| Crystal | Symmetry | Case | experiment | Functional | Result |
|---|---|---|---|---|---|
| CdHg3SeTe3 | R3m | - | - | HISS | calculated bandgap energy 0.6 eV |
| PdAsSe4 | P2/m | - | - | r2SCAN+rVV10 | Drude plasma energy ħΩ_p 2.70 eV; RMS Fermi velocity 3.82 ×10⁵ m/s; ρλ 27.9 ×10⁻¹⁶ Ω m²; ħω_p,min 2.51 eV; plasma frequency along the direction where it is highest 2.86 eV; product of resistivity and electron mean free path along the most favourable axis 24.7 ×10⁻¹⁶ Ω m² |
| Hg4I | C2/m | - | - | r2SCAN+rVV10 | mean Bader atomic volume of mercury 26.7 Å^3; mean Bader atomic volume of iodine 39.1 Å^3 |
| Sc2ZrGaC | P4/mmm | lattice parameters set to Sc2TiGaC values | - | BEEF-vdW | lowest Γ-point phonon frequency excluding acoustic modes (imaginary reported as negative) 135.1 cm^-1 |
| MgRhCu2 | F-43m | - | - | r2SCAN | volume per atom 13 Å3/atom |
| Sr4Bi2O | I4mm | holes | - | HSE06 + SOC | (S²σ/τ)_max at room temperature 4.7 ×10¹⁰ W/(m K² s); (S²σ/τ)_max at T = 600 K 13 ×10¹⁰ W/(m K² s); (S²σ/τ)_max at T = 900 K 20 ×10¹⁰ W/(m K² s) |
| AgMg2AlTe4 | I-42m | - | - | r2SCAN and r2SCAN+rVV10 | maximum Pockels coefficient r_max 2.60 pm/V; maximum electro-optic figure of merit n³r 38.8 pm/V; largest n³r divided by the dielectric constant along the field 4.81 pm/V |
| Al2Te3 | I41md | +3.6% uniaxial strain along [110] | unstrained Al2Te3 (hexagonal, P63mc): band gap 2.3 eV | revPBE0 | calculated smallest direct gap 3.189 eV |
| YAgSnS3 | Pnma | - | - | r2SCAN shifted to the HSE06 gap | calculated absorption edge offset above Eg 0.18 eV; lowest photon energy with direct absorption coefficient α_dir ≥ 10 μm⁻¹ 2.84 eV; direct-transition absorption coefficient α(589 nm) 0.00 per μm; ideal solar cell efficiency for a 0.5 μm thick absorber with direct absorption only 12.6 % |
| Fm-3m Au (100) grown on P63/mmc Na3Sb (0001), coincidence cell 3 | - | - | - | r2SCAN+rVV10 | shortest interfacial contact distance 2.65 Å; interface dipole barrier 2.77 eV |
| fluorite-type platinum dialuminide | Fm-3m | uniaxially strained by -2.4% along [001] | unstrained PtAl2 (Fm-3m): band gap 0 eV (a metal, no gap) | HSE12s | calculated bandgap energy 0.0 eV |
| Sr2YS3 | P-3m1 | - | - | r2SCAN | ε″ (interband, 3 eV) 0.34; ε″ (interband, 5 eV) 3.8 |